fourfold vacancy beside two Sn in polar HfO2 at Δμ(O) = −3.9 eV
functional: HSE06
energy depth of the first captured electron: 2.89 eV
optical trap depth of the first electron: 4.42 eV
effective correlation energy U_eff: -0.409 eV